r2SCAN+rVV10 run on BaPdS2 in Cmcm, at 600 K finished: frequency at 50% cumulative lattice thermal conductivity for 100 nm grains = 66 cm^-1, frequency at 90% cumulative lattice thermal conductivity for 100 nm grains = 162 cm^-1